Calculated properties

With r²SCAN+U, we obtain for double perovskite barium manganese tungstate (at 600 K) a frequency below which heat is carried in 100 nm grains (50%) of 77 cm-1 and a frequency below which heat is carried in 100 nm grains (90%) of 356 cm-1.

Calculations on Ba2CrN3 (space group P-1) (at 600 K) with r²SCAN yield a frequency below which heat is carried in 100 nm grains (50%) of 52 cm-1 and a frequency below which heat is carried in 100 nm grains (90%) of 401 cm-1.

With r²SCAN, we obtain for monoclinic nickel diphosphide (at 600 K) a frequency below which heat is carried in 100 nm grains (50%) of 137 cm-1 and a frequency below which heat is carried in 100 nm grains (90%) of 232 cm-1.

With r²SCAN+U, we obtain for mikasaite (iron(III) sulfate) (at 300 K) a frequency below which heat is carried in 100 nm grains (50%) of 82 cm-1.

Calculations on spinel MnLu2Se4 (at 600 K) with r²SCAN+rVV10 yield a frequency below which heat is carried in 100 nm grains (50%) of 38 cm-1 and a frequency below which heat is carried in 100 nm grains (90%) of 95 cm-1.

Calculations on triclinic CoBaP2O7 (space group P-1) (at 300 K) with r²SCAN+U yield a frequency below which heat is carried in 100 nm grains (50%) of 56 cm-1 and a frequency below which heat is carried in 100 nm grains (90%) of 203 cm-1.

Calculations on InS (space group P63/mmc) (at 300 K) with r²SCAN+rVV10 yield a frequency below which heat is carried in 100 nm grains (50%) of 62 cm-1 and a frequency below which heat is carried in 100 nm grains (90%) of 99 cm-1.

Calculations on triclinic CaBiO5P (space group P-1) (at 600 K) with r²SCAN yield a frequency below which heat is carried in 100 nm grains (50%) of 48 cm-1 and a frequency below which heat is carried in 100 nm grains (90%) of 327 cm-1.

With r²SCAN+rVV10, we obtain for tetragonal Sr5Sb3F (space group I4/mcm) (at 300 K) a frequency below which heat is carried in 100 nm grains (50%) of 48 cm-1 and a frequency below which heat is carried in 100 nm grains (90%) of 119 cm-1.

With r²SCAN+rVV10, we obtain for hexagonal Sr3Ba3As4P2 (space group P-62m) (at 300 K) a frequency below which heat is carried in 100 nm grains (50%) of 59 cm-1 and a frequency below which heat is carried in 100 nm grains (90%) of 108 cm-1.

With r²SCAN, we obtain for orthorhombic MgBaSi (space group Pnma) (at 600 K) a frequency below which heat is carried in 100 nm grains (50%) of 47 cm-1 and a frequency below which heat is carried in 100 nm grains (90%) of 168 cm-1.

With r²SCAN, we obtain for BaPdO2 (space group Cmcm) (at 600 K) a frequency below which heat is carried in 100 nm grains (50%) of 84 cm-1 and a frequency below which heat is carried in 100 nm grains (90%) of 228 cm-1.

With r²SCAN+rVV10, we obtain for triclinic InPSeS3 (space group P1) (at 300 K) a frequency below which heat is carried in 100 nm grains (50%) of 41 cm-1 and a frequency below which heat is carried in 100 nm grains (90%) of 66 cm-1.

With r²SCAN+U, we obtain for monoclinic MnCoY2O6 (space group P21/c) (at 300 K) a frequency below which heat is carried in 100 nm grains (50%) of 89 cm-1 and a frequency below which heat is carried in 100 nm grains (90%) of 261 cm-1.

With r²SCAN+rVV10, we obtain for orthorhombic HgCu2SiTe2Se2 (space group Fmm2) (at 300 K) a frequency below which heat is carried in 100 nm grains (50%) of 46 cm-1 and a frequency below which heat is carried in 100 nm grains (90%) of 99 cm-1.

Calculations on monoclinic perovskite bismuth scandate (at 300 K) with r²SCAN yield a frequency below which heat is carried in 100 nm grains (50%) of 67 cm-1 and a frequency below which heat is carried in 100 nm grains (90%) of 283 cm-1.

With r²SCAN, we obtain for triclinic GaPSeS3 (space group P1) (at 600 K) a frequency below which heat is carried in 100 nm grains (50%) of 51 cm-1 and a frequency below which heat is carried in 100 nm grains (90%) of 102 cm-1.

Calculations on monoclinic AuAsO3 (space group C2/m) (at 300 K) with r²SCAN yield a frequency below which heat is carried in 100 nm grains (50%) of 104 cm-1 and a frequency below which heat is carried in 100 nm grains (90%) of 281 cm-1.

Calculations on LiUO2(BO3) (space group P21/c) (at 600 K) with r²SCAN yield a frequency below which heat is carried in 100 nm grains (50%) of 50 cm-1 and a frequency below which heat is carried in 100 nm grains (90%) of 251 cm-1.

Calculations on orthorhombic NbAgRb2S4 (space group Fddd) (at 300 K) with r²SCAN+rVV10 yield a frequency below which heat is carried in 100 nm grains (50%) of 35 cm-1 and a frequency below which heat is carried in 100 nm grains (90%) of 114 cm-1.

With r²SCAN+rVV10, we obtain for tetragonal GaNaTe2 (space group I4/mcm) (at 300 K) a frequency below which heat is carried in 100 nm grains (50%) of 54 cm-1 and a frequency below which heat is carried in 100 nm grains (90%) of 201 cm-1.

With r²SCAN+U, we obtain for cubic Fe5CuO8 (space group F-43m) (at 300 K) a frequency below which heat is carried in 100 nm grains (50%) of 79 cm-1 and a frequency below which heat is carried in 100 nm grains (90%) of 261 cm-1.

With r²SCAN+U, we obtain for Cu2NiGeO4 (space group P2/m) (at 300 K) a frequency below which heat is carried in 100 nm grains (50%) of 137 cm-1 and a frequency below which heat is carried in 100 nm grains (90%) of 283 cm-1.

Calculations on monoclinic BaB2S4 (space group Cc) (at 600 K) with r²SCAN yield a frequency below which heat is carried in 100 nm grains (50%) of 51 cm-1 and a frequency below which heat is carried in 100 nm grains (90%) of 348 cm-1.

With r²SCAN, we obtain for hexagonal YGaO3 (space group P63cm) (at 300 K) a frequency below which heat is carried in 100 nm grains (50%) of 87 cm-1 and a frequency below which heat is carried in 100 nm grains (90%) of 188 cm-1.

With r²SCAN, we obtain for rhombohedral ordered MgSe0.5S0.5 (space group R-3m) (at 300 K) a frequency below which heat is carried in 100 nm grains (50%) of 107 cm-1 and a frequency below which heat is carried in 100 nm grains (90%) of 239 cm-1.

Calculations on LiVCl4 (space group P-1) (at 300 K) with r²SCAN+U+rVV10 yield a frequency below which heat is carried in 100 nm grains (50%) of 76 cm-1 and a frequency below which heat is carried in 100 nm grains (90%) of 169 cm-1.

With r²SCAN+rVV10, we obtain for monoclinic diindium triselenide (space group Cc) (at 600 K) a frequency below which heat is carried in 100 nm grains (50%) of 29 cm-1 and a frequency below which heat is carried in 100 nm grains (90%) of 70 cm-1.

With r²SCAN+U, we obtain for rhombohedral CaNi3C4O12 (space group R32) (at 300 K) a frequency below which heat is carried in 100 nm grains (50%) of 108 cm-1 and a frequency below which heat is carried in 100 nm grains (90%) of 219 cm-1.

With r²SCAN, we obtain for monoclinic Zn2MgO3 (space group Cc) (at 600 K) a frequency below which heat is carried in 100 nm grains (50%) of 83 cm-1 and a frequency below which heat is carried in 100 nm grains (90%) of 168 cm-1.

Calculations on spinel ZIS (at 300 K) with r²SCAN yield a frequency below which heat is carried in 100 nm grains (50%) of 54 cm-1 and a frequency below which heat is carried in 100 nm grains (90%) of 142 cm-1.

Calculations on TiVO3 (space group R3c) (at 600 K) with r²SCAN+U yield a frequency below which heat is carried in 100 nm grains (50%) of 127 cm-1 and a frequency below which heat is carried in 100 nm grains (90%) of 266 cm-1.